Computed values

Compound; Symmetry; Theory; Remark; Calculated exciton binding energy E_b accounted for in the optical band gap [eV]
tetragonal HgBeSe₂; No. 122; the Wannier-Mott model (on r2SCAN's masses and permittivity); by the Wannier-Mott model; 0.02